We ran r²SCAN on Fe8Ga (R-3) and found that its mean energy for a set of vacant lattice sites is 1.90 eV.

When ordered TiGe0.5Si1.5 (C2221) is calculated with r²SCAN, the mean energy for a set of vacant lattice sites is 2.19 eV.

We ran r²SCAN on CoGa5Hf (P4/mmm) and found that its mean energy for a set of vacant lattice sites is 0.16 eV.

When AlDyMn (Imma) is calculated with r²SCAN, the mean energy for a set of vacant lattice sites is 1.97 eV.